Calculated properties

compound; space group; method; E_f [eV/atom]
RbKCdO2; I4mm; hybrid DFT (HSE06); -1.05